We ran r2SCAN on AsO6SbSr [P312] and found that its αe is 2.06, its stabilisation energy of the electron polaron is 128 meV, its polaronic electron mass is 0.65 m0 and its effective LO phonon energy ħω_LO is 61 meV.
We ran r2SCAN on CNTi2 [R-3m] and found that its K0 is 281 GPa.
We ran PET-OMAD-S (machine-learned potential) on Ca2PRh3 [R-3m] and found that its V/N is 16 Å³ per atom.
When Cd2F8Pd [C2/m] is calculated with r2SCAN, the calculated band gap is 2.5 eV.